crystal & symmetry & method & remark & result \\
\hline
NaK3ZrSe2S2 & Cmm2 & LDA & - & unit cell volume (18 atoms) 868.8 Å³; volume per atom 48.26 Å³ \\
rhombohedral Mg$_{2}$CoCuO$_{6}$ & #146 & r2SCAN & - & unit cell volume (hexagonal axes) 284.8 Å³; number of atoms in the cell 30 \\
CsBa2SnS4Cl & P21/c & HSE06+D3 & - & unit cell volume 1068 Å³; number of formula units Z 4; volume per atom 29.68 Å³ \\
orthorhombic YVCoAu & #38 & PBE & - & unit cell volume 153.9 Å³; number of atoms in the cell 8; volume per atom 19.24 Å³ \\
cubic PdAgZnGa & #216 & optB88-vdW & - & unit cell volume (Z = 4) 253.9 Å³ \\
rhombohedral Sr$_{3}$Ga$_{2}$O$_{6}$ & #161 & HSEsol & - & unit cell volume (hexagonal axes) 3081 Å³; number of atoms in the cell 198; volume per atom 15.56 Å³ \\
tetragonal Li$_{2}$OsF$_{6}$ & #136 & r2SCAN & - & unit cell volume 196.0 Å³; number of formula units Z 2 \\
tetragonal GeSc$_{2}$Se$_{2}$Te$_{2}$ & #119 & PBEsol & - & unit cell volume 358.3 Å³; number of formula units Z 2 \\
Sr3FeVReO9 & P63mc & r2SCAN & - & unit cell volume 366.6 Å³; number of atoms in the cell 30; volume per atom 12.22 Å³ \\
monoclinic FeMgO$_{2}$ & #12 & PBEsol & not the ground state & unit cell volume (8 atoms) 75.66 Å³ \\
tetragonal Zr$_{2}$Pd$_{2}$CuAuIn$_{2}$ & #115 & r2SCAN & - & unit cell volume 142.9 Å³; number of formula units Z 1; volume per atom 17.86 Å³ \\
orthorhombic Ca$_{2}$MgO$_{3}$ & #31 & r2SCAN & - & unit cell volume 628.3 Å³; number of atoms in the cell 48 \\
tetragonal TiWGe & #129 & mBEEF & - & unit cell volume (Z = 2) 95.02 Å³; volume per atom 15.84 Å³ \\
hexagonal Ti$_{4}$SiC$_{2}$S & #187 & rSCAN & - & unit cell volume (Z = 1) 101.3 Å³ \\
IrOsLi$_5$Si$_3$ & No. 160 & r2SCAN & - & unit cell volume (hexagonal axes, Z = 3) 417.9 Å³; volume per atom 13.93 Å³ \\
cubic MgFeIr$_{2}$ & #225 & r2SCAN & - & unit cell volume 222.7 Å³; number of atoms in the cell 16 \\
B3 zinc monoxide & - & PBEsol+D3(BJ) & - & unit cell volume 91.96 Å³; number of atoms in the cell 8 \\
orthorhombic BaDyAgSe$_{3}$ & #63 & r2SCAN & - & unit cell volume 650.9 Å³; number of formula units Z 4 \\
rhombohedral K$_{2}$Cu$_{2}$IrO$_{6}$ & #166 & r2SCAN+U & - & unit cell volume (hexagonal axes, 33 atoms) 469.6 Å³ \\
triclinic SrSb$_{2}$F$_{12}$ & #2 & r2SCAN+rVV10 & - & unit cell volume (15 atoms) 196.2 Å³ \\
orthorhombic Y$_{2}$Se$_{3}$Br & #63 & rev-vdW-DF2 & - & unit cell volume 662.9 Å³; number of formula units Z 4; volume per atom 27.62 Å³ \\
orthorhombic VNbP$_{2}$ & #26 & PET-MAD-S 1.6 (machine-learned potential) & - & unit cell volume (8 atoms) 118.7 Å³ \\
orthorhombic Hf$_{3}$Mo & #71 & PBEsol & - & unit cell volume 157.8 Å³; number of atoms in the cell 8 \\
tetragonal tetrapalladium sulfide & #141 & r2SCAN+rVV10 & - & unit cell volume 310.2 Å³; number of atoms in the cell 20 \\
tetragonal La$_{2}$AgNi$_{3}$As$_{4}$ & #115 & PBEsol & - & unit cell volume 175.3 Å³; number of atoms in the cell 10 \\
MgTcCN & R3m & r2SCAN & - & unit cell volume (hexagonal axes) 118.4 Å³; number of atoms in the cell 12 \\
rhombohedral Cs$_{2}$SrS$_{2}$O$_{8}$ & #166 & LDA & - & unit cell volume (hexagonal axes, Z = 3) 588.5 Å³ \\
tetragonal ThUC$_{4}$ & #123 & r2SCAN & - & unit cell volume 87.18 Å³; number of formula units Z 1; volume per atom 14.53 Å³ \\
orthorhombic Ag$_{2}$In & #63 & PET-OMat-S (machine-learned potential) & - & unit cell volume (Z = 4) 235.2 Å³ \\
monoclinic Ce$_{3}$YRh$_{4}$P$_{4}$ & #5 & PBEsol & - & unit cell volume 443.5 Å³; number of formula units Z 2 \\
tetragonal NaLuTiO$_{4}$ & #129 & HSE06 & - & unit cell volume 169.8 Å³; number of formula units Z 2 \\
CoCuAl2 & Cmme & PBEsol & - & unit cell volume 193.9 Å³; number of formula units Z 4 \\